Simulation summary

formula	space group	case	method	remark	result
orthorhombic Co2 Ge1 N1 Sr1	Cmcm	-	r²SCAN+DMFT at 600 K with a fixed double counting	-	magnetic ions' share of the states at the poorer edge of the gap by DMFT, taken as 0 if there is no gap or a wide band sets it 0.00 %
chalcopyrite ZnGeAs2	I-42d	-	G0W0@r²SCAN (with r²SCAN's spin-orbit coupling added)	-	calculated least direct gap by G0W0 with spin-orbit coupling 1.05 eV; calculated excess of the least direct gap over the band gap by G0W0 with spin-orbit coupling 0.00 eV
cubic lanthanum rhodium phosphide (La4Rh7P6)	Im-3m	-	r2SCAN	-	wavelength (dip in reflectance) 450 nm; reflectance (dip in reflectance) 35 %
tetragonal Ag1 Al1 Si1 Te4	I-4	-	TPSS	doubtful: it includes the strain energy of another functional's geometry	formation energy -0.19 eV/atom
rhombohedral Hg2 S5 Se2 Zn5	R3m	(0001)-plane biaxial strain: +1.6%	MACE-MPA-0 (machine-learned potential)	-	volume 23.6 Å³/atom
BiAsO4	P21/m	-	r2SCAN	-	electronic permittivity 4.17
monoclinic Al2 S1 Se2	C2/m	T = 300 K	r²SCAN+rVV10	-	lattice thermal conductivity 5.2 W/(m K); isotopically pure lattice thermal conductivity 5.3 W/(m K); lattice thermal conductivity in 100 nm grains 3.3 W/(m K); lattice thermal diffusivity 3.2 mm²/s; isochoric heat capacity 1.63 MJ/(m³ K); heat capacity weighted anharmonic linewidth percent of frequency 3.0
monoclinic Bi1 Sb3 Se6	P21/m	fluorine-for-selenium substitution, 2e site at (0.76, 0.25, 0.24), most favorable growth conditions for the defect	r²SCAN+rVV10 with HSE06 band edges	-	formation energy with Fermi level at valence band top (charge +1) 0.17 eV; formation energy with Fermi level at valence band top (charge -1) 1.59 eV